Sr3Pd2Sn4 (C2/m) was studied in DFT-r2SCAN, where its formation energy equals -0.7 eV per atom.

Within DFT-HSE06, CoPdPt6Si2Ge2 (P1) (2 + 2 superlattice) is found to have a formation energy of -0.6 eV per atom.

Sr2PbMnBr8 (P2/m) was studied in r2SCAN+U+rVV10, where its formation energy equals -1.7 eV per atom.

Within DFT-PBEsol, In3BiTe4 (I4/mmm) is found to have a formation energy of -0.2 eV per atom.

Rb2TiF6 (P-3m1) was studied in r2SCAN+U+rVV10, where its formation energy equals -3.5 eV per atom.

Within HSE06+D3, Na2PtS2 (Cmc21) is found to have a formation energy of -1.0 eV per atom.

Within DFT-r2SCAN, ScCuGe (Pnma) is found to have a formation energy of -0.7 eV per atom.

NdCuOTe (P4/nmm) was studied in DFT-r2SCAN, where its formation energy equals -2.0 eV per atom.

RbCdYBr3Cl3 (P1) was studied in DFT (LDA) (remark: doubtful: it includes the strain energy of another functional's geometry), where its formation energy equals -1.9 eV per atom.

Within r2SCAN+U+rVV10, RbGeVI6 (P312) is found to have a formation energy of -0.7 eV per atom.

Within DFT-r2SCAN, Mn2Au2OS3 (P-6m2) is found to have a formation energy of -0.7 eV per atom.

SrBi4S7 (Cm) was studied in r2SCAN+rVV10, where its formation energy equals -0.8 eV per atom.